| Formula | Symmetry | Functional | Result |
|---|---|---|---|
| K₅Ti₂S₆ | C2/c | r2SCAN+rVV10 | K 3p orbital occupancy per atom 6.0; band center ε_3p − E_VBM of occupied K states -14.10 eV; Ti 3d orbital occupancy per atom 2.7; band center ε_3d − E_VBM of occupied Ti states -2.70 eV; S 3p orbital occupancy per atom 5.0; band center ε_3p − E_VBM of occupied S states -2.66 eV |
| Ba₂Cu₆As₅ | I4/mmm | r²SCAN | ρλ along the worst axis 40.5 ×10⁻¹⁶ Ω m² |